Within DFT (r2SCAN), Au4 Si2 Sr3 (space group C2/m) is found to have a unscreened plasma energy of free electrons of 2.93 eV, a least unscreened plasma energy over polarisations of 1.20 eV, a lowest plasmon of 8.66 eV, a plasmonic quality −ε1/ε2 at 633 nm of 0.31, a sunlight absorbed by an opaque piece of 40 % and a daylight through a 10 nm film of 37 %.
FeGaIrO6 (space group P-31c) was studied in r²SCAN+U, where its field gradient Vzz (Fe) equals -0.56 ×10²¹ V/m², its field gradient's asymmetry (Fe) equals 0.29, its field gradient Vzz (Ga) equals -1.88 ×10²¹ V/m², its field gradient's asymmetry (Ga) equals 0.76, its quadrupole coupling size (Ga) equals 7.76 MHz and its highest NQR line (Ga) equals 4.24 MHz.
Within r²SCAN+rVV10 with HSE06 band edges, Si substituting for Ga (Si_Ga) in ordered CuIn₀.₅Ga₀.₅TeSe (space group C2) (in the growth that favours it most) is found to have a formation energy with Fermi level in mid gap of 0.63 eV.
Ca1 Cu1 N1 (space group P4/mmm) was studied in DFT (r2SCAN), where its permittivity at 633 nm (ε1) equals 5.6 and its permittivity at 633 nm (ε2) equals 4.8.